First-principles data

crystal  space group  theory  heat capacity at constant pressure at 300 K by a learned potential [J/(mol K)]  measured
double perovskite ReBa2LiO6  -  a learned potential, quasi-harmonic to first order, at constant pressure, on a structure that the potential relaxed and DFT didn't  205  -
Zr4AlN2  Cmcm  a learned potential, quasi-harmonic to first order, at constant pressure, without any electrons' part, on a structure that the potential relaxed and DFT didn't  148.4  -
LuMnCo2  Fm-3m  a learned potential, quasi-harmonic to first order, at constant pressure, without any electrons' part, on a structure that the potential relaxed and DFT didn't  97.2  -
pseudobrookite-type Ti2CoO5  -  a learned potential, quasi-harmonic to first order, at constant pressure, without any electrons' part, on a structure that the potential relaxed and DFT didn't  150.4  -
Pb4Re6O19 (lead rhenium oxide)  I23  a learned potential, quasi-harmonic to first order, at constant pressure, without any electrons' part, on a structure that the potential relaxed and DFT didn't  568  -
ZnSe (zinc selenide)  -  a learned potential, quasi-harmonic to first order, at constant pressure, without any electrons' part, on a structure that the potential relaxed and DFT didn't  47.4  heat capacity = 49 J/(mol K) (sphalerite)